## PtPdAuGa (P4mm)
DFT (LDA) results
unit cell volume (Z = 1): 58.95 Å³
volume per atom: 14.74 Å³

## trigonal SnGe<sub>2</sub>SeTe<sub>2</sub> (P3m1, No. 156)
DFT-PBE results
volume of the unit cell: 168.6 Å³
number of atoms in the cell: 6

## tetragonal Sn<sub>2</sub>RhZnSr (P4/nmm, No. 129)
MACE-MPA-0 (machine-learned potential) results
volume of the unit cell (10 atoms): 237.5 Å³

## RuIr (P-6m2)
DFT-PBEsol results
conventional cell volume: 27.35 Å³
number of formula units Z: 1

## Ni3Sb4O6F6 (I-43m)
r2SCAN+U results
cell volume: 532.4 Å³
number of formula units Z: 2

## orthorhombic Al<sub>2</sub>TaTi (Pmmm, No. 47)
PET-OMat-S (machine-learned potential) results
unit-cell volume (Z = 1): 65.93 Å³

## rhombohedral Al<sub>2</sub>In<sub>5</sub>AsSb<sub>6</sub> (R3m, No. 160)
DFT-r2SCAN results
cell volume V (hexagonal axes): 1366 Å³
number of atoms in the cell: 42
volume per atom: 32.53 Å³

## tetragonal Pb<sub>4</sub>CsAs<sub>3</sub> (P4/mmm, No. 123)
DFT (LDA) results
volume of the conventional unit cell: 252.3 Å³
number of atoms in the cell: 8

## 2H-copper gallium oxide (P6<sub>3</sub>/mmc, No. 194)
MACE-MPA-0 (machine-learned potential) results
unit cell volume (Z = 2): 91.82 Å³

## orthorhombic W<sub>3</sub>Ta (Immm, No. 71)
OFR2 results
cell volume V (Z = 2): 129.3 Å³

## tetragonal Sb<sub>2</sub>O<sub>2</sub>Te (I4/mmm, No. 139)
SCAN+rVV10 results
volume of the conventional unit cell: 183.4 Å³
number of formula units Z: 2

## tetragonal Pt<sub>3</sub>Rh (P4/nmm, No. 129)
PET-OMat-S (machine-learned potential) results
unit cell volume (8 atoms): 121.8 Å³